1. orthorhombic iron(IV) fluoride (space group Cmmm, No. 65): rVV10 (remark: not the ground state) average volume per atom 13 Å³ per atom
2. trigonal ZrW2Se8 (space group P-3m1, No. 164): mTASK directionally averaged hole effective mass (harmonic mean) 0.633 m0
3. orthorhombic ordered In0.75Ga0.25P0.75Sb0.25 (space group Pmm2, No. 25): MS0 (remark: doubtful: the gap is so narrow that the bands may be crossed or inverted) calculated electronic band gap 0.1 eV
4. amorphous Bi54La26Hf20 oxide: r²SCAN+rVV10 (remark: a learned potential made the glass) harmonic phonon specific heat at 500 K 0.287 kJ/(kg K), harmonic phonon specific heat at 600 K 0.293 kJ/(kg K)
5. tetragonal MnPtCoNi5 (space group P4/mmm, No. 123): PBEsol+DMFT calculated electronic band gap 0.0 eV
6. CdSe(11-20) [P63mc]/Ca3BiN(110) [Pm-3m] stack: r²SCAN+rVV10 interface separation energy 0.91 J/m2, minimum interfacial distance 2.20 angstrom
7. monoclinic C8H8Br2N2O3 (space group Cc, No. 9): r²SCAN+rVV10 formation energy per atom -0.1 eV atom⁻¹
8. monoclinic Rb2Ho2PaSe6 (space group C2/m, No. 12): r²SCAN+rVV10 electron DOS effective mass 2.6 m0, effective density of states at the conduction band edge at room temperature 1e+20 cm⁻³, spacing of the two lowest conduction bands in the spin channel of the CBM 0.01 eV, separation between the spin-up and spin-down conduction band minima 0.11 eV, density of states effective mass of holes 14 m0, NV (300 K) 1.3e+21 cm⁻³
9. orthorhombic La2Au3In (space group Fmmm, No. 69): DFT-r2SCAN formation energy per atom -0.8 eV atom⁻¹
10. cubic Cs2KYBr6 (space group Fm-3m, No. 225), (001)-plane biaxial strain: +1.2%: evGW0+BSE binding energy E_bind of the lowest momentum-direct exciton 1.513 eV, lowest bright exciton energy 5.692 eV, refractive index at 589 nm including excitonic effects 1.734
11. hexagonal YCo4Si (space group P-6m2, No. 187): DFT-r2SCAN calculated electronic band gap 0.0 eV
12. SrAu2Bi (space group Fm-3m): r²SCAN+rVV10 volume-normalised absorption cross-section of a small spherical particle in water over 400–700 nm 25 μm²/μm³, volume-normalised absorption cross-section of a small spherical particle in water over 700–1350 nm 4.1 μm²/μm³
13. monoclinic Cs3Ce2YSe6 (space group C2/m, No. 12): r²SCAN+rVV10 formation energy per atom -2.0 eV atom⁻¹
14. tetragonal Ti4Cu (space group I4/m, No. 87): MACE-MPA-0 (machine-learned potential) average volume per atom 16 Å³ per atom
15. BaAgAuSb2 (space group P4/nmm): r²SCAN+rVV10 volume-normalised absorption cross-section of a small spherical particle in water over 400–700 nm 13 μm²/μm³, volume-normalised absorption cross-section of a small spherical particle in water over 700–1350 nm 9.4 μm²/μm³
16. erbium ruthenate pyrochlore: DFT-r2SCAN compression modulus 216 GPa